At the r²SCAN level, Sr2PdSn3 in Cm shows a hull distance of 63 meV/atom, an E_coh per atom of 3.59 eV per atom, a DOS at E_F of 0.27 per eV per atom, a band value of the electronic specific heat coefficient of 3.78 mJ/(mol K²), a density of 6.38 g/cm3 and an E_form (SOC) of -0.679 eV per atom.
According to r²SCAN, La3Rh2Au4 in C2/m has a hull distance of 94 meV/atom, an E_coh per atom of 4.78 eV per atom, a DOS at E_F of 0.47 per eV per atom, a band value of the electronic specific heat coefficient of 9.99 mJ/(mol K²), a density of 11.2 g/cm3 and an E_form (SOC) of -0.745 eV per atom.
According to r²SCAN, FeCo2 in P4/mmm has a hull distance of 11 meV/atom, an E_coh per atom of 4.84 eV per atom, a DOS at E_F of 0.72 per eV per atom, a band value of the electronic specific heat coefficient of 5.07 mJ/(mol K²) and a density of 8.54 g/cm3.
According to r²SCAN+rVV10, CsRbPuCl4 in I4mm has a hull distance of 72 meV/atom, an E_coh per atom of 3.77 eV per atom, a DOS at E_F of 0.09 per eV per atom, a band value of the electronic specific heat coefficient of 1.54 mJ/(mol K²), a density of 3.94 g/cm3 and an E_form (SOC) of -2.198 eV per atom.
According to r²SCAN+U, CoPtAsO6 in P-31c has a hull distance of 41 meV/atom, a DOS at E_F of 0.35 per eV per atom, a band value of the electronic specific heat coefficient of 7.38 mJ/(mol K²), a density of 7.60 g/cm3 and an E_form (SOC) of -1.100 eV per atom.
At the r²SCAN+rVV10 level, La3GaN in Imma shows a hull distance of 0.0 meV/atom, an E_coh per atom of 5.08 eV per atom, a DOS at E_F of 0.47 per eV per atom, a band value of the electronic specific heat coefficient of 5.60 mJ/(mol K²) and a density of 6.48 g/cm3.
At the r²SCAN level, Ni9InSn2 in P4/mmm shows a hull distance of 29 meV/atom, an E_coh per atom of 4.33 eV per atom, a DOS at E_F of 0.68 per eV per atom, a band value of the electronic specific heat coefficient of 19.2 mJ/(mol K²), a density of 9.68 g/cm3 and an E_form (SOC) of -0.098 eV per atom.
At the r²SCAN level, Zr2Ir5AlB2 in P4/mbm shows a hull distance of 53 meV/atom, an E_coh per atom of 7.20 eV per atom, a DOS at E_F of 0.31 per eV per atom, a band value of the electronic specific heat coefficient of 7.4 mJ/(mol K²), a density of 14.44 g/cm3 and an E_form (SOC) of -0.879 eV per atom.
According to r²SCAN, Ca2RhIr3Ga4 in P-4m2 has a hull distance of 0.0 meV/atom, an E_coh per atom of 4.93 eV per atom, a DOS at E_F of 0.33 per eV per atom, a band value of the electronic specific heat coefficient of 7.7 mJ/(mol K²), a density of 9.51 g/cm3 and an E_form (SOC) of -0.674 eV per atom.
According to r²SCAN, MgIn2As2 in P6_3/mmc has a hull distance of 62 meV/atom, an E_coh per atom of 2.86 eV per atom, a DOS at E_F of 0.07 per eV per atom, a band value of the electronic specific heat coefficient of 0.85 mJ/(mol K²) and a density of 5.40 g/cm3.
At the r²SCAN level, Hf4InC2As in P-6m2 shows a hull distance of 42 meV/atom, an E_coh per atom of 6.69 eV per atom, a DOS at E_F of 0.37 per eV per atom, a band value of the electronic specific heat coefficient of 6.88 mJ/(mol K²), a density of 11.51 g/cm3 and an E_form (SOC) of -0.948 eV per atom.
At the r²SCAN level, LaMnNiSi2 in I-4m2 shows a hull distance of 12 meV/atom, an E_coh per atom of 4.92 eV per atom, a DOS at E_F of 0.37 per eV per atom, a band value of the electronic specific heat coefficient of 4.35 mJ/(mol K²) and a density of 5.92 g/cm3.
According to r²SCAN, post-perovskite CaIrO3 has a hull distance of 0.0 meV/atom, an E_coh per atom of 5.45 eV per atom, a DOS at E_F of 0.24 per eV per atom, a band value of the electronic specific heat coefficient of 2.80 mJ/(mol K²), a density of 8.24 g/cm3 and an E_form (SOC) of -1.920 eV per atom.
According to r²SCAN, La2Pd17 in R-3m has a hull distance of 10 meV/atom, an E_coh per atom of 4.45 eV per atom, a DOS at E_F of 1.16 per eV per atom, a band value of the electronic specific heat coefficient of 52.2 mJ/(mol K²) and a density of 10.66 g/cm3.
According to r²SCAN, Sc4Pd2CuAl in R-3m has a hull distance of 26 meV/atom, an E_coh per atom of 4.61 eV per atom, a DOS at E_F of 0.55 per eV per atom, a band value of the electronic specific heat coefficient of 10.32 mJ/(mol K²) and a density of 5.54 g/cm3.
At the r²SCAN level, Sc3MoRu4 in R-3m shows a hull distance of 0.0 meV/atom, an E_coh per atom of 5.87 eV per atom, a DOS at E_F of 0.33 per eV per atom, a band value of the electronic specific heat coefficient of 6.16 mJ/(mol K²) and a density of 8.32 g/cm3.